Calculated properties

Co2ZrGe (Fm-3m)
functional: r2SCAN
σ_abs/V for a small spherical nanoparticle in water at λ = 400–700 nm: 6.4 μm²/μm³
σ_abs/V for a small spherical nanoparticle in water at λ = 700–1350 nm: 2.5 μm²/μm³

Sc2Zn3In3 (Pmmm)
functional: r2SCAN
σ_abs/V for a small spherical nanoparticle in water at λ = 400–700 nm: 13 μm²/μm³
σ_abs/V for a small spherical nanoparticle in water at λ = 700–1350 nm: 5.1 μm²/μm³

AlCCr3 (Pm-3m, cubic)
functional: r2SCAN
σ_abs/V for a small spherical nanoparticle in water at λ = 400–700 nm: 12 μm²/μm³
σ_abs/V for a small spherical nanoparticle in water at λ = 700–1350 nm: 3.1 μm²/μm³

La8Zn (I4/mmm)
functional: r2SCAN
σ_abs/V for a small spherical nanoparticle in water at λ = 400–700 nm: 13 μm²/μm³
σ_abs/V for a small spherical nanoparticle in water at λ = 700–1350 nm: 2.9 μm²/μm³

Co2Ta3Zr (Fmm2, orthorhombic)
functional: r2SCAN
σ_abs/V for a small spherical nanoparticle in water at λ = 400–700 nm: 12 μm²/μm³
σ_abs/V for a small spherical nanoparticle in water at λ = 700–1350 nm: 3.7 μm²/μm³

In2Mg2Rh (Ibam, orthorhombic)
functional: r2SCAN
σ_abs/V for a small spherical nanoparticle in water at λ = 400–700 nm: 18 μm²/μm³
σ_abs/V for a small spherical nanoparticle in water at λ = 700–1350 nm: 3.5 μm²/μm³

GeNb2 (Pnma, orthorhombic)
functional: r2SCAN
σ_abs/V for a small spherical nanoparticle in water at λ = 400–700 nm: 12 μm²/μm³
σ_abs/V for a small spherical nanoparticle in water at λ = 700–1350 nm: 4.2 μm²/μm³

LaNiZnSn2 (P4/nmm)
functional: r2SCAN
σ_abs/V for a small spherical nanoparticle in water at λ = 400–700 nm: 14 μm²/μm³
σ_abs/V for a small spherical nanoparticle in water at λ = 700–1350 nm: 6.1 μm²/μm³

Rh4TaZn3 (P4/mmm, tetragonal)
functional: r2SCAN
σ_abs/V for a small spherical nanoparticle in water at λ = 400–700 nm: 9.9 μm²/μm³
σ_abs/V for a small spherical nanoparticle in water at λ = 700–1350 nm: 4.5 μm²/μm³

Nb2Ru5B2Sb (P4/mbm)
functional: r2SCAN
σ_abs/V for a small spherical nanoparticle in water at λ = 400–700 nm: 7.6 μm²/μm³
σ_abs/V for a small spherical nanoparticle in water at λ = 700–1350 nm: 2.4 μm²/μm³

Al4EuPdSi2 (P4/mmm, tetragonal)
functional: r2SCAN
σ_abs/V for a small spherical nanoparticle in water at λ = 400–700 nm: 11 μm²/μm³
σ_abs/V for a small spherical nanoparticle in water at λ = 700–1350 nm: 5.3 μm²/μm³

Ge2RhY2 (C2/m, monoclinic)
functional: r2SCAN
σ_abs/V for a small spherical nanoparticle in water at λ = 400–700 nm: 15 μm²/μm³
σ_abs/V for a small spherical nanoparticle in water at λ = 700–1350 nm: 6.5 μm²/μm³